{"formula": "As4 Be1 Pb2 Zn1", "sg": "I-42m", "xc": "SCAN", "unit cell volume (16 atoms) [Å³]": 395.1, "volume per atom [Å³]": 24.69}
{"formula": "Na6 O1 S5", "sg": "P31m", "xc": "DFT-PBEsol", "cell volume (Z = 1) [Å³]": 249.1}
{"formula": "Pt2ZnAu", "sg": "C2/c", "xc": "DFT-PBEsol", "unit cell volume [Å³]": 242.1, "number of formula units Z": 4}
{"formula": "Mg2 S3 Zn1", "sg": "I-4m2", "xc": "DFT (LDA)", "unit cell volume [Å³]": 253.4, "number of atoms in the cell": 12}
{"formula": "Be1 Ni4 Si1", "sg": "C2/m", "xc": "DFT-r2SCAN", "cell volume [Å³]": 119.4, "number of formula units Z": 2}
{"formula": "hexagonal holmium manganite", "sg": "P63cm", "xc": "r²SCAN+rVV10", "unit-cell volume [Å³]": 361.8, "number of atoms in the cell": 30}
{"formula": "ZrAuZnSn", "sg": "Pmmm", "xc": "DFT-PBEsol", "volume of the unit cell [Å³]": 73.98, "number of formula units Z": 1, "volume per atom [Å³]": 18.50}
{"formula": "CdCl2 (cadmium chloride)", "sg": "R-3m", "xc": "PBE+D3(BJ)", "conventional cell volume (hexagonal axes) [Å³]": 225.1, "number of formula units Z": 3}
{"formula": "Pd1 Pt1 S1 Te3", "sg": "Cm", "xc": "rVV10", "cell volume [Å³]": 289.5, "number of atoms in the cell": 12}
{"formula": "Mg4RhAu3", "sg": "Im-3m", "xc": "DFT-PBEsol", "cell volume V (Z = 2) [Å³]": 263.8}
{"formula": "Ta3Mo5", "sg": "Im-3m", "xc": "r²SCAN+SOC", "conventional cell volume (16 atoms) [Å³]": 262.0}
{"formula": "Bi2 O2 Se3 Sr2", "sg": "C2/m", "xc": "r²SCAN+rVV10", "unit-cell volume [Å³]": 436.5, "number of atoms in the cell": 18, "volume per atom [Å³]": 24.25}
{"formula": "As1 Ge2 Ti3 Zr3", "sg": "P-62m", "xc": "DFT-HSE06", "unit cell volume (Z = 1) [Å³]": 159.9}
{"formula": "C3 Nb1 Ta2", "sg": "Immm", "xc": "DFT-PBEsol", "unit cell volume (12 atoms) [Å³]": 131.6}
{"formula": "CdAuP3", "sg": "C2/m", "xc": "WC", "volume of the conventional unit cell [Å³]": 397.6, "number of atoms in the cell": 20, "volume per atom [Å³]": 19.88}
{"formula": "O3 Ti1", "sg": "Cmcm", "xc": "DFT (LDA)", "cell volume [Å³]": 156.2, "number of formula units Z": 4, "volume per atom [Å³]": 9.764}
{"formula": "1T-titanium ditelluride", "sg": "P-3m1", "xc": "DFT (LDA)", "unit cell volume (Z = 1) [Å³]": 76.16}
{"formula": "Ni1 Rh1 Ru2", "sg": "P2/m", "xc": "DFT-PBEsol", "unit cell volume [Å³]": 51.08, "number of atoms in the cell": 4}
{"formula": "Ge1 Mn1 O6 Sn1", "sg": "P42nm", "xc": "r²SCAN+U", "cell volume V [Å³]": 183.8, "number of formula units Z": 2, "volume per atom [Å³]": 10.21}
{"formula": "Nd2 O6 Ti1 Zn1", "sg": "P4/mmm", "xc": "rigid-ion Morse (force field)", "conventional cell volume (Z = 1) [Å³]": 123.2, "volume per atom [Å³]": 12.32}
{"formula": "Ag8 Al1 Ga5", "sg": "Pm", "xc": "DFT-HSE06", "volume of the conventional unit cell (14 atoms) [Å³]": 243.6}
{"formula": "Cd5 S3 Se2 Te1 Zn1", "sg": "Cm", "xc": "DFT-HSE06", "cell volume V (24 atoms) [Å³]": 649.8}
{"formula": "N3 Rb1 Zn4", "sg": "R-3m", "xc": "DFT-r2SCAN", "cell volume (hexagonal axes, 24 atoms) [Å³]": 326.6}
{"formula": "C15 TaV2", "sg": "Fd-3m", "xc": "DFT-r2SCAN", "cell volume V (24 atoms) [Å³]": 357.7, "volume per atom [Å³]": 14.91}